| compound | space group | case | functional | remark | result | experimental value |
|---|---|---|---|---|---|---|
| rhombohedral Al₃GaPAs₃ | R3m | - | PBEsol | - | softest optical mode frequency at q = 0 (negative if unstable) 58.77 cm-1; average linear thermal expansion coefficient at room temperature 4.434 10⁻⁶/K; in-plane (⊥ c) coefficient of linear thermal expansion at room temperature 4.604 10⁻⁶/K; linear thermal expansion coefficient parallel to the c axis at room temperature 4.092 10⁻⁶/K; Gruneisen gamma at room temperature 0.602; molar heat capacity at constant pressure and 300 K 176.64 J/(mol K) | - |
| BaPr2Cu2 | Cmmm | element: Ba | PBEsol, harmonic | - | edge ratio ν_high/ν_low of the lowest-frequency vibrational band gap calculated with PBEsol (1 if no gap opens) 1; zero-point vibrational energy calculated with PBEsol 17.0 meV/atom; vibrational entropy at 298 K (PBEsol) 243.0 J/(mol K); average Ba vibrational frequency (PBEsol) 53 cm-1; Ba-sublattice mean force constant with the PBEsol functional 26 N/m; PBEsol rms displacement of Ba along one axis at 0 K 0.0518 Å | - |
| monoclinic Ni₅Rh₂Cu₂ | C2/m | - | r²SCAN | - | energy above the convex hull 39 meV/atom; E_coh per atom 4.62 eV per atom; N(EF) 0.83 per eV per atom; bare Sommerfeld coefficient 17.55 mJ/(mol K²); ρ 9.97 g/cc | - |
| Rb3Cu2ZnF9 | P-3m1 | - | r²SCAN | - | energy above the convex hull 32 meV/atom; E_coh per atom 3.79 eV per atom; N(EF) 0.10 per eV per atom; bare Sommerfeld coefficient 3.6 mJ/(mol K²); ρ 5.03 g/cc | - |
| SrPdAg4 | P-6m2 | - | r²SCAN | - | energy above the convex hull 0.0 meV/atom; E_coh per atom 3.17 eV per atom; N(EF) 0.29 per eV per atom; bare Sommerfeld coefficient 4.08 mJ/(mol K²); ρ 8.32 g/cc | - |
| tetragonal TaV₄Mo₅ | P4/mmm | - | r²SCAN | - | energy above the convex hull 26 meV/atom; E_coh per atom 5.60 eV per atom; N(EF) 0.66 per eV per atom; bare Sommerfeld coefficient 15.5 mJ/(mol K²); ρ 9.71 g/cc; SOC-corrected formation energy -0.125 eV per atom | - |
| tetragonal FeSi₅ | I4/mcm | - | PBEsol+DMFT | - | Sommerfeld coefficient 4.416 mJ/(mol K²) | - |
| tetragonal IrRu₈ | I4/mmm | - | PBEsol+DMFT | - | Sommerfeld coefficient 24.039 mJ/(mol K²) | - |
| CuPdAs | F-43m | - | PBEsol+DMFT | - | Sommerfeld coefficient 3.627 mJ/(mol K²) | - |
| L21 ZrPd₂In | - | - | PBEsol | - | softest optical mode frequency at q = 0 (negative if unstable) 83.79 cm-1; average linear thermal expansion coefficient at room temperature 12.41 10⁻⁶/K; Gruneisen gamma at room temperature 2.498; molar heat capacity at constant pressure and 300 K 101.32 J/(mol K); entropy at 298.15 K 171.84 J/(mol K) | - |
| BaPdV2O8 | P-3 | - | r²SCAN | - | vibrational entropy at 50 K 23 J/(mol K); vibrational entropy at 100 K 71 J/(mol K); vibrational entropy at 200 K 167 J/(mol K); vibrational entropy at 298 K 246 J/(mol K); vibrational entropy at 600 K 419 J/(mol K); vibrational entropy at 1000 K 563 J/(mol K) | - |
| 1T-NbSe₂ | - | - | PBEsol+DMFT | - | Sommerfeld coefficient 4.752 mJ/(mol K²) | NbSe2 (P63/mmc): Sommerfeld coefficient = 20.49 mJ/(mol K²) |
| MnGaSn | I4mm | - | PBEsol+DMFT | not the ground state | Sommerfeld coefficient 16.590 mJ/(mol K²) | - |
| Ba2GaSb2 | C2/m | - | r²SCAN+rVV10 | - | energy above the convex hull 100 meV/atom; E_coh per atom 3.57 eV per atom; N(EF) 0.62 per eV per atom; bare Sommerfeld coefficient 7.30 mJ/(mol K²); ρ 5.61 g/cc; SOC-corrected formation energy -0.960 eV per atom | - |
| hexagonal Ta₂MoS₄Se₂ | P-6m2 | (0001) in-plane biaxial strain of +3% | PBEsol+DMFT | - | Sommerfeld coefficient 12.969 mJ/(mol K²) | - |
| monoclinic Ba₂MgAg₆Zn | C2/m | - | r²SCAN | - | energy above the convex hull 97 meV/atom; E_coh per atom 2.59 eV per atom; N(EF) 0.50 per eV per atom; bare Sommerfeld coefficient 11.8 mJ/(mol K²); ρ 6.44 g/cc | - |
| orthorhombic RhTe₅ | Cmmm | - | r²SCAN+rVV10 | - | energy above the convex hull 135 meV/atom; E_coh per atom 3.17 eV per atom; N(EF) 0.37 per eV per atom; bare Sommerfeld coefficient 5.22 mJ/(mol K²); ρ 7.08 g/cc; SOC-corrected formation energy -0.109 eV per atom | - |
| hexagonal MgV₄GaC₂ | P-6m2 | - | r²SCAN | - | energy above the convex hull 62 meV/atom; E_coh per atom 5.25 eV per atom; N(EF) 0.52 per eV per atom; bare Sommerfeld coefficient 9.68 mJ/(mol K²); ρ 5.35 g/cc | - |
| cubic Th₆Mg₂₃ | Fm-3m | - | r²SCAN | - | energy above the convex hull 0.0 meV/atom; E_coh per atom 2.59 eV per atom; N(EF) 0.73 per eV per atom; bare Sommerfeld coefficient 49.6 mJ/(mol K²); ρ 4.44 g/cc; SOC-corrected formation energy -0.013 eV per atom | - |
| orthorhombic Zr₅Co₂Au₂ | Cmce | - | r²SCAN | - | energy above the convex hull 96 meV/atom; E_coh per atom 5.30 eV per atom; N(EF) 0.87 per eV per atom; bare Sommerfeld coefficient 18.36 mJ/(mol K²); ρ 9.34 g/cc; SOC-corrected formation energy -0.348 eV per atom | - |
| tetragonal Sr₃CaMn₂FeO₁₀ | I4mm | - | r²SCAN+U | - | energy above the convex hull 41 meV/atom; N(EF) 0.09 per eV per atom; bare Sommerfeld coefficient 3.7 mJ/(mol K²); ρ 5.24 g/cc | - |
| orthorhombic VGa | Cmmm | - | PBEsol+DMFT | - | Sommerfeld coefficient 4.698 mJ/(mol K²) | - |
| tetragonal RhZnAl₄ | I4₁/amd | - | r²SCAN | - | energy above the convex hull 65 meV/atom; E_coh per atom 3.95 eV per atom; N(EF) 0.37 per eV per atom; bare Sommerfeld coefficient 5.16 mJ/(mol K²); ρ 4.51 g/cc | - |
| orthorhombic HfZr₂Ti₃Sn₃ | Amm2 | - | PBEsol+DMFT | - | Sommerfeld coefficient 14.931 mJ/(mol K²) | - |
| Y2ZnSn | P21/m | - | r²SCAN | - | energy above the convex hull 66 meV/atom; E_coh per atom 3.89 eV per atom; N(EF) 0.67 per eV per atom; bare Sommerfeld coefficient 6.36 mJ/(mol K²); ρ 5.83 g/cc; SOC-corrected formation energy -0.653 eV per atom | - |
| tetragonal TiW₂ | I4/mmm | - | PBEsol+DMFT | - | Sommerfeld coefficient 7.404 mJ/(mol K²) | - |
| orthorhombic Ba₆Ag₅Bi | Immm | - | r²SCAN | - | energy above the convex hull 70 meV/atom; E_coh per atom 2.80 eV per atom; N(EF) 0.79 per eV per atom; bare Sommerfeld coefficient 22.3 mJ/(mol K²); ρ 6.16 g/cc; SOC-corrected formation energy -0.393 eV per atom | - |
| tetragonal Ca₃Cu₂O₄Cl₂ | I4/mmm | - | r²SCAN | - | vibrational entropy at 50 K 14 J/(mol K); vibrational entropy at 100 K 69 J/(mol K); vibrational entropy at 200 K 185 J/(mol K); vibrational entropy at 298 K 273 J/(mol K); vibrational entropy at 600 K 449 J/(mol K); vibrational entropy at 1000 K 585 J/(mol K) | - |
| hexagonal Ba₃Pt₂ZrO₉ | P6₃/mmc | - | r²SCAN | - | vibrational entropy at 50 K 38 J/(mol K); vibrational entropy at 100 K 114 J/(mol K); vibrational entropy at 200 K 255 J/(mol K); vibrational entropy at 298 K 366 J/(mol K); vibrational entropy at 600 K 597 J/(mol K); vibrational entropy at 1000 K 782 J/(mol K) | - |
| tetragonal BaAgTeF | P4/nmm | - | a learned potential, harmonic, on a structure that the potential relaxed and DFT didn't | - | MLIP ratio of the top to the bottom of the first phonon gap (1 if gapless) 1.35; EZP (ML potential) 22.9 meV/atom; vibrational entropy at 298 K from a machine-learning potential 170.0 J/(mol K) | - |
| MgFeNi2C | P4/mmm | - | r²SCAN | - | energy above the convex hull 85 meV/atom; E_coh per atom 4.69 eV per atom; N(EF) 0.35 per eV per atom; bare Sommerfeld coefficient 4.20 mJ/(mol K²); ρ 6.28 g/cc | - |
| rhombohedral Dy(HCO₂)₃ | R3m | - | r²SCAN | - | vibrational entropy at 50 K 12 J/(mol K); vibrational entropy at 100 K 51 J/(mol K); vibrational entropy at 200 K 131 J/(mol K); vibrational entropy at 298 K 195 J/(mol K); vibrational entropy at 600 K 335 J/(mol K); vibrational entropy at 1000 K 465 J/(mol K) | - |